{"compound": "tantalum disulphide", "space_group": "#166", "method": "optB88-vdW", "unit cell volume (hexagonal axes, Z = 3) [Å³]": 179.7}
{"compound": "Cr8O21", "space_group": "#2", "method": "r2SCAN+U", "unit cell volume [Å³]": 406.0, "number of atoms in the cell": 29}
{"compound": "CaV2O4", "space_group": "#70", "method": "r2SCAN+U", "unit cell volume (56 atoms) [Å³]": 672.6}
{"compound": "KScTi2O6", "space_group": "#38", "method": "MACE-MPA-0 (machine-learned potential)", "unit cell volume (20 atoms) [Å³]": 246.5}
{"compound": "anhydrous lithium hydroxide", "space_group": "#122", "method": "r2SCAN", "unit cell volume [Å³]": 355.2, "number of formula units Z": 16}
{"compound": "NbPt2Cu", "space_group": "#59", "method": "r2SCAN", "unit cell volume [Å³]": 119.0, "number of formula units Z": 2}
{"compound": "RbMnTe2", "space_group": "#119", "method": "r2SCAN", "unit cell volume [Å³]": 284.2, "number of atoms in the cell": 8}
{"compound": "Y4InGa", "space_group": "P21/m", "method": "r2SCAN", "unit cell volume [Å³]": 336.5, "number of atoms in the cell": 12}